| Formula | Space group | Method | E_VBM − E_VBM(opposite spin) [eV] | Energy separation between the spin-up and spin-down conduction band minima [eV] |
|---|---|---|---|---|
| monoclinic Nb₂MoO₆ | #12 | r²SCAN+U | 1.04 | 0.14 |
| triclinic CsCd₂MnI₈ | #2 | r²SCAN+U+rVV10 | 0.09 | 2.48 |
| cubic MnCr₂Se₄ | #227 | r2SCAN meta-GGA | 1.05 | 0.52 |
| tetragonal Fr₂MoOF₅ | #107 | r²SCAN+U | 2.48 | 0.59 |
| triclinic C₂₆H₂₀Eu₂N₄O₁₈ | #2 | r²SCAN+rVV10 | 0.17 | 2.67 |
| trigonal RbGaPaBr₆ | #163 | r²SCAN+rVV10 | 1.44 | 0.40 |
| LaCrTiO6 | P-31c | r²SCAN+U | 0.70 | 1.13 |
| monoclinic CuPdF₄ | #14 | r²SCAN+U | 0.03 | 0.47 |
| rhombohedral CrSiTe₃ | #148 | r²SCAN+rVV10 | 0.11 | 0.35 |
| tetragonal Fr₂EuBr₄ | #139 | r²SCAN+rVV10 | 3.78 | 0.05 |
| monoclinic CsBeVTe₃ | #11 | r²SCAN+rVV10 | 0.21 | 0.98 |
| cubic Cs₃MoF₆ | #225 | r²SCAN+U | 3.29 | 0.13 |
| TlCaCrF6 | Imma | r²SCAN+U | 1.23 | 1.26 |
| monoclinic KPb₂CeBr₈ | #10 | r²SCAN+U | 0.75 | 0.64 |
| cubic Cr₂FeAl | #216 | r2SCAN meta-GGA | 0.12 | 0.47 |
| Rb2Cu(H2P2O7)2·2H2O | P-1 | r²SCAN+U | 0.37 | 2.73 |
| monoclinic MnH₂Cl₂ | #12 | r²SCAN+U+rVV10 | 1.34 | 1.00 |
| monoclinic GaV₂O₆ | #8 | r²SCAN+U | 1.99 | 0.10 |
| rhombohedral Y₃Mg₂TiS₈ | #166 | r2SCAN meta-GGA | 1.31 | 0.40 |
| monoclinic Cs₃Sr₂UO₆ | #12 | r²SCAN+U | 1.36 | 0.01 |
| triclinic Cd₂Cr₂O₇ | #2 | r²SCAN+U | 1.42 | 0.17 |
| monoclinic SrFe₃O(PO₄)₃ | #11 | r²SCAN+U | 0.08 | 0.65 |
| orthorhombic KNpO₃ | #62 | r²SCAN+U | 1.03 | 0.63 |
| trigonal Cs₃EuSb₂O₆ | #164 | r2SCAN meta-GGA | 0.09 | 2.82 |
| V3SI7 | Cm | r²SCAN+U+rVV10 | 0.13 | 1.41 |
| orthorhombic KCo₃Fe(PO₄)₃ | #58 | r²SCAN+U | 0.83 | 0.54 |
| triclinic Rb₂PuHCl₆ | #2 | r²SCAN+U | 1.55 | 1.65 |
| YAg2F6 | C2/m | r2SCAN meta-GGA | 0.33 | 3.00 |
| monoclinic Ba₂CaF₈ | #8 | r2SCAN meta-GGA | 0.08 | 6.77 |
| cubic Fr₂MoCl₆ | #225 | r²SCAN+U+rVV10 | 0.67 | 1.19 |
| monoclinic Na₂CrH₂F₈ | #12 | r²SCAN+U | 1.48 | 1.47 |
| MnGaTeO6 | C2/c | r²SCAN+U | 0.36 | 1.91 |